{"compound": "Al4SnTe4", "space_group": "Pa-3, No. 205", "method": "HSEsol", "volume of the conventional unit cell (72 atoms) [Å³]": 2102, "volume per atom [Å³]": 29.20}
{"compound": "CsRbSr2Cl6", "space_group": "Cmmm", "method": "rev-vdW-DF2", "cell volume [Å³]": 684.2, "number of atoms in the cell": 20}
{"compound": "C2GeSi", "space_group": "P31m, No. 157", "method": "GFN1-xTB (tight binding)", "unit cell volume (12 atoms) [Å³]": 146.6}
{"compound": "AuI3Rb", "space_group": "C2/m, No. 12", "method": "r²SCAN", "cell volume V (Z = 4) [Å³]": 842.0}
{"compound": "Cs2Rh2SSe3", "space_group": "Cm, No. 8", "method": "GGA-PBEsol", "unit cell volume [Å³]": 380.5, "number of formula units Z": 2}
{"compound": "Nb2VCuAu", "space_group": "I4mm", "method": "GGA-PBEsol", "remark": "doubtful: it relaxed to a cell whose proportions differ from the given one's by over 8%", "cell volume [Å³]": 153.2, "number of atoms in the cell": 10, "volume per atom [Å³]": 15.32}
{"compound": "α-quartz silica", "space_group": "P3_221, No. 154", "method": "r²SCAN", "conventional cell volume (Z = 3) [Å³]": 113.7}
{"compound": "CNNbTi", "space_group": "P3m1, No. 156", "method": "PET-OMat-S (machine-learned potential)", "unit-cell volume (Z = 1) [Å³]": 43.59}
{"compound": "AuCl3Rb4", "space_group": "Cmmm, No. 65", "method": "r²SCAN", "unit cell volume (Z = 2) [Å³]": 601.9}
{"compound": "Ge5S2Se2Te", "space_group": "Cm", "method": "MACE-MPA-0 (machine-learned potential)", "remark": "doubtful: it relaxed to a cell whose proportions differ from the given one's by over 8%", "unit-cell volume (20 atoms) [Å³]": 484.4}
{"compound": "Li2NiTiO4", "space_group": "P2/c", "method": "r²SCAN+U", "unit-cell volume [Å³]": 140.8, "number of formula units Z": 2}
{"compound": "PdAgAu2", "space_group": "P4/mmm", "method": "r²SCAN", "unit cell volume (Z = 1) [Å³]": 66.96}
{"compound": "Sr2Ge2Si", "space_group": "Cmcm", "method": "r²SCAN", "cell volume [Å³]": 518.0, "number of atoms in the cell": 20}
{"compound": "boron arsenide", "space_group": "P6_3/mmc, No. 194", "method": "revTPSS", "cell volume [Å³]": 48.65, "number of atoms in the cell": 4}
{"compound": "silver bismuth sulfide", "space_group": "Amm2, No. 38", "method": "GGA-PBEsol", "volume of the conventional unit cell [Å³]": 175.6, "number of formula units Z": 2, "volume per atom [Å³]": 21.95}
{"compound": "C3Si", "space_group": "P3m1, No. 156", "method": "PET-MAD-S 1.6 (machine-learned potential)", "unit cell volume (12 atoms) [Å³]": 95.92}
{"compound": "Co4In3Ni3", "space_group": "P3m1, No. 156", "method": "r²SCAN", "unit cell volume (10 atoms) [Å³]": 150.0}
{"compound": "Co24Fe7Sn", "space_group": "Pm-3m, No. 221", "method": "r²SCAN", "unit-cell volume (32 atoms) [Å³]": 361.9}
{"compound": "As3Ga5P2", "space_group": "R3m, No. 160", "method": "r²SCAN", "unit cell volume (hexagonal axes, 30 atoms) [Å³]": 651.6, "volume per atom [Å³]": 21.72}
{"compound": "Al2As2Ga2NP", "space_group": "Pm, No. 6", "method": "PET-MAD-S 1.6 (machine-learned potential)", "cell volume V (Z = 1) [Å³]": 152.0}
{"compound": "SrRu2As2", "space_group": "I4/mmm", "method": "MACE-MPA-0 (machine-learned potential)", "cell volume V (10 atoms) [Å³]": 203.3}
{"compound": "CZTS", "space_group": "C2, No. 5", "method": "GGA-PBEsol", "unit cell volume (Z = 2) [Å³]": 311.0}
{"compound": "Al3BN6Sc2", "space_group": "R3, No. 146", "method": "GGA-PBEsol", "volume of the unit cell (hexagonal axes, Z = 3) [Å³]": 380.9}
{"compound": "cadmium metaarsenate", "space_group": "P-31m, No. 162", "method": "PET-OMat-S (machine-learned potential)", "unit cell volume (9 atoms) [Å³]": 104.8}